Al₃As₂N (space group Cmc2₁)
functional: HSE06
computed electronic band gap: 2.3 eV

Ti8Ir2Ga (space group C2/m)
functional: HSE06
computed electronic band gap: 0.0 eV

C₁₀H₁₆N₆S (space group P1̄)
functional: r2SCAN+rVV10
computed electronic band gap: 2.8 eV

FrGdMo₂O₈ (space group P2/c)
functional: HSE06
computed electronic band gap: 5.1 eV

Cs₂RbAsF₆ (space group Fm3̄m), uniaxial strain ε = -0.8% along [110]
functional: HSE06
computed electronic band gap: 5.7 eV

BiMoO4 (space group Cmcm)
functional: HSE06 with spin-orbit coupling
computed electronic band gap: 0.0 eV

SrCaSi (space group F4̄3m)
functional: HSE06
computed electronic band gap: 0.9 eV

Ag₂CuTaTe₄ (space group P4̄2m)
functional: B1WC
computed electronic band gap: 2.0 eV

BaPtAuBiSb (space group P21/m)
functional: r2SCAN+rVV10
computed electronic band gap: 0.0 eV

In7NP3As3 (space group R3m)
functional: optB88-vdW
computed electronic band gap: 0.0 eV

TaMo₂ (space group Fd3̄m)
functional: PBEsol+DMFT
computed electronic band gap: 0.0 eV

MgCuZn₂ (space group P6₃/mmc)
functional: HSE06
computed electronic band gap: 0.0 eV

ZnMoO4 (space group C2/c)
functional: HSE06
computed electronic band gap: 4.1 eV
lab value: ZnMoO4 (wolframite, P2/c): band gap 3.22 eV

KTlBa₂F₈ (space group P2/m)
functional: HSE06
computed electronic band gap: 4.7 eV

Y₈SiTe₄Se₃ (space group R3̄m)
functional: r2SCAN+rVV10
computed electronic band gap: 0.0 eV

Cs₂Pd(N₃)₄ (space group P2₁/c)
functional: HSE06
computed electronic band gap: 3.0 eV

Ca₂AuTe (space group Cmcm)
functional: HSE06
computed electronic band gap: 0.0 eV

ordered Sc₀.₇₅Ga₀.₂₅N (space group Pmmn), lattice parameters set to Sc₃InN₄ values
functional: HSE06
computed electronic band gap: 1.5 eV

Sc₂S₃ (space group Fddd)
functional: HSE06
computed electronic band gap: 2.0 eV
lab value: band gap 2.8 eV

thortveitite (Sc2Si2O7) (space group C2/m)
functional: optB88-vdW
computed electronic band gap: 4.4 eV

SnZrCl₆ (space group R3̄)
functional: DD-r2SCANH
computed electronic band gap: 4.1 eV

ordered Mg₀.₅Cd₀.₅Te (space group I4̄2d)
functional: HSE06
computed electronic band gap: 2.4 eV

YNi₃B₂ (space group P6/mmm), lattice parameters set to YRh₃B₂ values
functional: HSE06
computed electronic band gap: 0.0 eV

Ca₃In₂O₆ (space group I4/mmm), under 3 GPa
functional: LDA
computed electronic band gap: 1.1 eV